DFT results

W3Ir5 [Cmmm, no. 65] / DFT (r2SCAN) / formation energy from the elements -0.3 eV per atom
Pd4Au3Sn2 [C2/m, no. 12] / r²SCAN+D3(BJ) (remark: doubtful: it includes the strain energy of another functional's geometry) / formation energy from the elements -0.3 eV per atom
SnSbO4 [I41md, no. 109] / DFT (r2SCAN) / formation energy from the elements -1.5 eV per atom
Li2ZnSiSe4 [I-4, no. 82] / r²SCAN+rVV10 / formation energy from the elements -1.0 eV per atom
YNbRh2Sb2 [Pmn21] / DFT (r2SCAN) / formation energy from the elements -0.9 eV per atom
RuAl5 [I4/mcm, no. 140] / DFT (r2SCAN) / formation energy from the elements -0.3 eV per atom
paratellurite (TeO2) / PBE0 / formation energy from the elements -0.9 eV per atom; vs observed: formation enthalpy -77.3 kcal/mol (298 K)
γ-brass Ag9In4 / DFT (r2SCAN) / formation energy from the elements -0.1 eV per atom
Cs2GeI2Cl4 [I4/mmm] / r²SCAN+rVV10 / formation energy from the elements -1.5 eV per atom
Ga2C [C2, no. 5] / DFT (r2SCAN) / formation energy from the elements 0.1 eV per atom
Heusler LuCu2In [Fm-3m, no. 225] / TM / formation energy from the elements -0.3 eV per atom
FrK2AgAu2As2 [C2/m] / DFT-PBEsol / formation energy from the elements -0.4 eV per atom